DFT results

Crystal & Space group & Functional & Remark & Wavenumber of the lowest-lying optical phonon at the Brillouin zone centre (negative if imaginary) [cm^-1] & Mean electronic dielectric constant ε$_∞$ & Static refractive index n(0) averaged over directions \\
\hline
Cu$_2$POF$_5$ & Imm2 & DFT-r2SCAN & doubtful: it relaxed to a cell whose proportions differ from the given one's by over 8% & -114.4 & 2.448 & 1.565 \\